r2SCAN+D4 run on PoS2 (space group R-3m) finished: volume of the conventional unit cell (hexagonal axes) = 241.2 Å³, number of atoms in the cell = 9, volume per atom = 26.80 Å³
r2SCAN+rVV10 run on AlTeI (space group Pnma) finished: volume of the conventional unit cell (Z = 4) = 426.5 Å³
rev-vdW-DF2 run on CoI2 (space group P-3m1) finished: volume of the conventional unit cell (3 atoms) = 80.09 Å³, volume per atom = 26.70 Å³
WC run on PtAgF4 (space group C2/m) finished: volume of the conventional unit cell (12 atoms) = 181.5 Å³, volume per atom = 15.13 Å³
BLYP run on AlGaN2 (space group P3m1) finished: volume of the conventional unit cell (4 atoms) = 46.50 Å³
PBEsol run on Mn2B2Sn (space group Cmmm) finished: volume of the conventional unit cell (Z = 2) = 102.9 Å³, volume per atom = 10.29 Å³
rev-vdW-DF2 run on Hf3ZrSn2 (space group P-4m2) finished: volume of the conventional unit cell (6 atoms) = 136.7 Å³
r2SCAN run on TlPaO3 (space group Pm-3m) finished: volume of the conventional unit cell (5 atoms) = 83.90 Å³
r2SCAN run on MoAu3Zn2 (space group P4/mmm) finished: volume of the conventional unit cell (Z = 1) = 94.69 Å³
PBEsol run on Sr3SiO (space group Imma) finished: volume of the conventional unit cell = 499.4 Å³, number of atoms in the cell = 20
HSEsol run on Sb2SiO5 (space group P2_1) finished: volume of the conventional unit cell = 263.0 Å³, number of formula units Z = 2
PET-OMat-S (machine-learned potential) run on TaFe3 (space group Fm-3m) finished: volume of the conventional unit cell = 206.6 Å³, number of formula units Z = 4
r2SCAN run on Sc4Au3In (space group C2/m) finished: volume of the conventional unit cell = 322.3 Å³, number of formula units Z = 2
r2SCAN run on GaHf6N3 (space group P21/m) finished: volume of the conventional unit cell = 305.8 Å³, number of formula units Z = 2
PBE run on Rh6PbGe (space group P-6m2) finished: volume of the conventional unit cell (Z = 1) = 122.2 Å³, volume per atom = 15.27 Å³
r2SCAN run on Ca3Au2Bi (space group P-3m1) finished: volume of the conventional unit cell = 315.6 Å³, number of formula units Z = 2, volume per atom = 26.30 Å³
PBEsol run on CaLaY2In8 (space group R3m) finished: volume of the conventional unit cell (hexagonal axes) = 909.4 Å³, number of formula units Z = 3
r2SCAN run on K2Cu2TeO6 (space group C2/m) finished: volume of the conventional unit cell (Z = 2) = 314.8 Å³
HSE06 run on SrIrFeGe2 (space group I-4m2) finished: volume of the conventional unit cell = 191.4 Å³, number of atoms in the cell = 10, volume per atom = 19.14 Å³
r2SCAN run on Nd12Re5C15 (space group P-62m) finished: volume of the conventional unit cell = 561.0 Å³, number of formula units Z = 1, volume per atom = 17.53 Å³
PET-OMAD-S (machine-learned potential) run on In4NAs3 (space group Amm2) finished: volume of the conventional unit cell (Z = 2) = 394.5 Å³
r2SCAN run on InGaAs2O8 (space group P-1) finished: volume of the conventional unit cell = 121.6 Å³, number of atoms in the cell = 12
PBEsol run on Pt3Hg (space group P4/mmm) finished: volume of the conventional unit cell = 64.28 Å³, number of atoms in the cell = 4
MACE-MPA-0 (machine-learned potential) run on Pb3SnSe2Te2 (space group Cm) finished: volume of the conventional unit cell (Z = 2) = 516.2 Å³
HSE06 run on CsPbF3 (space group R3c) finished: volume of the conventional unit cell (hexagonal axes, Z = 6) = 684.3 Å³
PBEsol run on BSi2P (space group I-42d) finished: volume of the conventional unit cell (Z = 4) = 241.7 Å³
r2SCAN run on SmPtAl (space group Pnma) finished: volume of the conventional unit cell = 244.1 Å³, number of atoms in the cell = 12
r2SCAN run on RaLuCuSe3 (space group Cmcm) finished: volume of the conventional unit cell (Z = 4) = 626.6 Å³
r2SCAN run on Ac2ZrN2S2 (space group I4/mmm) finished: volume of the conventional unit cell (14 atoms) = 286.7 Å³
r2SCAN run on LaZrSbO6 (space group P312) finished: volume of the conventional unit cell = 130.6 Å³, number of atoms in the cell = 9, volume per atom = 14.52 Å³
r2SCAN run on ZrTi5AgIn (space group Pmm2) finished: volume of the conventional unit cell = 144.7 Å³, number of formula units Z = 1, volume per atom = 18.09 Å³
r2SCAN run on V12Ga3C8 (space group P63/mcm) finished: volume of the conventional unit cell (Z = 2) = 494.5 Å³, volume per atom = 10.75 Å³